{"compound": "NiCo4Pd", "space_group": "P3m1", "method": "OFR2", "calculated band gap [eV]": 0.0}
{"compound": "monoclinic Ba₂AuP₂", "space_group": "C2/m", "method": "r²SCAN+rVV10", "calculated band gap [eV]": 0.0}
{"compound": "B2 ScAg", "space_group": "Pm-3m", "method": "DFT (PBEsol)", "calculated band gap [eV]": 0.0}
{"compound": "hexagonal GdHAt₂", "space_group": "P6₃/mmc", "method": "rVV10+SOC", "calculated band gap [eV]": 0.4}
{"compound": "Pd2SnSi", "space_group": "P21/m", "method": "HSE06 hybrid DFT", "calculated band gap [eV]": 0.0}
{"compound": "trigonal dialuminum triselenide (Al₂Se₃)", "space_group": "P3m1", "method": "HSE06 hybrid DFT", "calculated band gap [eV]": 2.1, "measured": "Al2Se3 (defect wurtzite, P63mc): band gap 3.1 eV (300 K)"}
{"compound": "tetragonal YFe₂GeP", "space_group": "I4mm", "method": "r2SCAN meta-GGA", "calculated band gap [eV]": 0.0}
{"compound": "rhombohedral VSi₄C₅", "space_group": "R3m", "method": "EV93", "calculated band gap [eV]": 0.0}